First-principles data

Crystal & Space group & Functional & ρλ product along the least favorable axis [×10⁻¹⁶ Ω m²] \\
\hline
monoclinic Ba$_{4}$Ge$_{2}$O & P2$_{1}$/m, monoclinic & r2SCAN & 437 \\